Formula; Space group; Case; Method; Remark; Result
Zr₂CuSb₃; P-4m2; (001) surface; r2SCAN; -; work function 4.66 eV
BP (boron monophosphide); R-3m; T = 600 K; r2SCAN; -; "lattice thermal conductivity 140 W/(m K); isotopically pure lattice thermal conductivity 150 W/(m K); lattice thermal conductivity in 100 nm grains 63 W/(m K); lattice thermal diffusivity 46 mm²/s; isochoric heat capacity 3.03 MJ/(m³ K); heat capacity weighted anharmonic linewidth percent of frequency 0.38"
YScRuSi2; I-4m2; -; HSE06; -; calculated band gap 0.00 eV
AgZn2AlSe4; I-42m; Zn vacancy; r2SCAN with HSE06 band edges; further charges may be stable; "unpaired electrons (charge +2) 0.00; unpaired electrons (charge 0) 2; unpaired electrons (charge -1) 1; unpaired electrons (charge -2) 0.00"